Calculated properties

Task: estimate the SOGGA11 result for Zr3S4Se2 [P3m1, No. 156] (remark: doubtful: it includes the strain energy of another functional's geometry).
Answer: formation energy -1.5 eV/atom

Q: What does optPBE-vdW give for V5Pd [C2/m, No. 12]?
A: The density of states within about 0.2 eV of the Fermi level is 0.963 states/eV per atom.

Q: What does r2SCAN meta-GGA give for Sc6AsS5 [C2/m, No. 12]?
A: The colour CIELAB (L*) is 62, the colour CIELAB (a*) is 26, the colour CIELAB (b*) is 38 and the colour CIELAB (C*) is 46.

Task: estimate the r2SCAN+U result for Na2BaU2O7 [I4/mmm, No. 139].
Answer: quadrupole coupling size (Ba) 15.8 MHz and highest NQR line (Ba) 7.92 MHz